CaCdSn (space group P6̄2m, no. 189)
functional: Meep, on r2SCAN
extinction ratio of the wire grid at 193 nm: 7.9 dB
wire-grid polarizer transmittance at 193 nm: 24 %

α-Sr2V2O7 (space group P-1)
functional: Meep, on r2SCAN with the gap of HSE06
extinction ratio of the wire grid at 193 nm: 25.2 dB
wire-grid polarizer transmittance at 193 nm: 34 %

zircon-type LuCrO₄
functional: Meep, on r2SCAN+U with the gap of HSE06
extinction ratio of the wire grid at 193 nm: 25.0 dB
wire-grid polarizer transmittance at 193 nm: 27 %

Pt₇Au₂ (space group P3̄1m, no. 162)
functional: Meep, on r2SCAN+rVV10
extinction ratio of the wire grid at 193 nm: 18.4 dB
wire-grid polarizer transmittance at 193 nm: 28 %